Simulation summary

Compound & Space group & Functional & Remark & Result \\
\hline
Mg$_4$CuGa & I422 & mBEEF & - & conventional cell volume (Z = 2) 224.3 Å³ \\
rock-salt ZrC & Fm-3m & PBEsol & doubtful & conventional cell volume 101.4 Å³; number of atoms in the cell 8; volume per atom 12.68 Å³ \\
Eu(OH)$_2$·H$_2$O & P2$_1$/m & r2SCAN & - & conventional cell volume (Z = 2) 149.3 Å³ \\
WCrB$_8$ & C2/m & PBE & - & conventional cell volume 161.1 Å³; number of formula units Z 2 \\
Ta$_3$RuN$_4$ & P-6m2 & rev-vdW-DF2 & - & conventional cell volume 86.28 Å³; number of formula units Z 1 \\
Rb$_6$PtGe$_2$S$_8$ & P-1 & rev-vdW-DF2 & - & conventional cell volume (Z = 1) 509.1 Å³ \\
rutile-type ZrO$_2$ & P4$_2$/mnm & PBEsol & - & conventional cell volume (6 atoms) 76.40 Å³; volume per atom 12.73 Å³ \\
In$_2$Ga$_3$O$_6$N & P6$_3$mc & r2SCAN & - & conventional cell volume 276.2 Å³; number of formula units Z 2; volume per atom 11.51 Å³ \\
WAl$_4$ & Cm & MS2 & - & conventional cell volume 474.0 Å³; number of atoms in the cell 30 \\
GaB$_2$NAs$_2$ & P3m1 & PET-OMat-S (machine-learned potential) & - & conventional cell volume 80.69 Å³; number of formula units Z 1 \\
MgZnO2 & Cmmm & rigid-ion Morse (force field) & - & conventional cell volume 198.0 Å³; number of formula units Z 4 \\
GaMoO$_4$ & I4$_1$md & r2SCAN+U & - & conventional cell volume 254.6 Å³; number of atoms in the cell 24 \\
ZnP2O6 & Cc & PBEsol & - & conventional cell volume 967.7 Å³; number of atoms in the cell 72 \\
gray As & - & BLYP & it relaxed far from the starting structure & conventional cell volume (hexagonal axes, 6 atoms) 358.0 Å³ \\
ZnInAsSe & R3m & PBEsol+D3 & - & conventional cell volume (hexagonal axes) 303.7 Å³; number of formula units Z 3 \\
BaMgO$_2$ & P4/nmm & r2SCAN+rVV10 & - & conventional cell volume (Z = 2) 119.4 Å³; volume per atom 14.93 Å³ \\
LiCu$_5$Al$_3$ & P-62m & r2SCAN & - & conventional cell volume (9 atoms) 113.0 Å³ \\
TlCu2Se2 & I4/mmm & HSEsol & - & conventional cell volume (Z = 2) 201.6 Å³ \\
CrSi2 & P4/mmm & PET-OMat-S (machine-learned potential) & not the ground state & conventional cell volume (3 atoms) 40.85 Å³ \\
Bi$_4$AsSe$_7$ & P-3m1 & rev-vdW-DF2 & - & conventional cell volume 334.7 Å³; number of formula units Z 1 \\
AgAlSnTeS3 & P1 & MACE-MPA-0+D3(BJ) (machine-learned potential) & - & conventional cell volume (7 atoms) 178.7 Å³; volume per atom 25.53 Å³ \\
Mo3VSe5Te3 & Pm & r2SCAN+D3(BJ) & - & conventional cell volume 267.7 Å³; number of formula units Z 1 \\
BaAgBiSeS$_2$ & Pm & HSE06 & - & conventional cell volume 329.4 Å³; number of formula units Z 2; volume per atom 27.45 Å³ \\
Zr3Ti2Mn3 & R3m & r2SCAN & - & conventional cell volume (hexagonal axes) 1297 Å³; number of atoms in the cell 72; volume per atom 18.02 Å³ \\
La$_2$Pt$_2$Pb & P4/mbm & PBE & - & conventional cell volume 256.2 Å³; number of atoms in the cell 10 \\
NbPt & Pmma & r2SCAN & - & conventional cell volume 65.16 Å³; number of formula units Z 2; volume per atom 16.29 Å³ \\
Li2CuSbS4 & Pc & r2SCAN & - & conventional cell volume (Z = 2) 335.6 Å³ \\
Mg$_7$MnInGa$_7$Al$_8$O$_{32}$ & P1 & r2SCAN & - & conventional cell volume 551.6 Å³; number of atoms in the cell 56 \\
Ge2Al2Te5 & P-3m1 & LDA & - & conventional cell volume 229.2 Å³; number of atoms in the cell 9; volume per atom 25.46 Å³ \\
HgZnSeS & R3m & r2SCAN & - & conventional cell volume (hexagonal axes) 290.3 Å³; number of formula units Z 3 \\
YCo2SiAs & I4mm & r2SCAN & - & conventional cell volume 150.7 Å³; number of atoms in the cell 10 \\
ScNbZr6 & P-6m2 & PET-OMat-S (machine-learned potential) & - & conventional cell volume 181.5 Å³; number of formula units Z 1; volume per atom 22.69 Å³ \\